According to mBEEF, YPd2Sb (space group Fm-3m) has a cell volume V (Z = 4) of 306.8 Å³.